Computed values

Formula, Space group, Functional, Result
monoclinic barium copper oxide (BaCu4O5), C2/m, r2SCAN, cell volume 2278 Å³; number of formula units Z 16
cubic intermetallic RuSn, P213, r2SCAN, cell volume (Z = 4) 137.1 Å³; volume per atom 17.14 Å³
Ga4SnSb2Se, I-42m, SevenNet-l3i5+D3(BJ) (machine-learned potential), cell volume (Z = 2) 440.3 Å³; volume per atom 27.52 Å³
trigonal TeSbCl, P3m1, HSE06+D3, cell volume 94.67 Å³; number of atoms in the cell 3
Heusler GaNi2Nb, Fm-3m, PET-OMat-S (machine-learned potential), cell volume (16 atoms) 215.2 Å³; volume per atom 13.45 Å³
orthorhombic ruthenium rhodium phosphide (RuRh3P3), Pnma, r2SCAN, cell volume (28 atoms) 388.9 Å³
monoclinic rubidium tin mercury telluride (Rb2SnHg2Te4), C2/m, r2SCAN, cell volume (18 atoms) 661.9 Å³; volume per atom 36.77 Å³
rhombohedral HfScYMgO6, R3, LDA, cell volume (hexagonal axes) 350.8 Å³; number of formula units Z 3